DFT results

Formula	Space group	Case	Theory	Remark	Mean electron mass [m_e]
C8H8Br4	P21/c	at 0.5 GPa	r²SCAN+D3(BJ)	doubtful	2.29
Na2ZnTiO4	I-4	-	r2SCAN	-	0.67
C12H13NO3RuSi	P-1	-	r²SCAN+rVV10	-	11.00
B3AlP2Sb2	P3m1	-	HISS	-	0.32
NaBiZr2O6	R3	-	r2SCAN	-	0.66
PuTaO6	C2/m	-	r2SCAN	-	1.50
CdNiGe2O6	C2/c	-	r²SCAN+U	-	0.31
AgIn2AsTe2	I-4m2	-	HSE12s	-	0.06
CaFeTi2O6	P42/nmc	-	r²SCAN+U	-	1.00
ScAlF6	Fm-3m	-	r²SCAN+D3(BJ)	doubtful	6.64
Ba4Pu3O10	I4/mmm	-	r2SCAN	-	4.00
K2Al2O(OH)6	Aea2	-	r2SCAN	-	0.49
NaNi(SO4)2	P-3	-	r²SCAN+U	-	3.50
Cu2CdSiS2Te2	Fmm2	-	r2SCAN	doubtful	0.19
C6H6BFO2	P21/c	+2% equibiaxial strain in (010)	r²SCAN+D3(BJ)	doubtful	3.66
Ra2LuRuO6	Fm-3m	-	r2SCAN	-	0.87
BaTa2O6	Pmma	-	r2SCAN	-	0.67
C8H12Br2O4	P21/c	-	r²SCAN+rVV10	-	6.90
SiH2Br2	Fdd2	-	r²SCAN+rVV10	-	0.64
Tl2BiAsTe4	P2/m	-	r2SCAN	-	0.11
K2PbGeCl6	R3	-	r²SCAN+rVV10	-	1.10
KPF6	R-3	-	r2SCAN	-	0.62
CdIn4P4S	R3m	+2% equibiaxial strain in (0001)	r2SCAN	-	0.07
Rb2ScInBr6	R-3	-	r²SCAN+rVV10	-	2.00
Ba2MgS2I2	I4/mmm	-	PBEsol	-	0.48
MgY2SiN4	I-42m	-	WC	-	0.30
Pb2VOF6	C2/c	-	r²SCAN+U	-	8.20
NaHgSbSe4	I-4	-	PBEsol	-	0.28
BaLaAs2S6	P21/c	-	r²SCAN+rVV10	-	1.00
C4H5N2O3P	P21/c	at 1 GPa	rVV10	-	2.57
NaScP2O7	P21/c	-	r2SCAN	-	18.00
CsMg3ZnPAs2	Pmm2	-1% equibiaxial strain in (010)	HSE06	-	0.32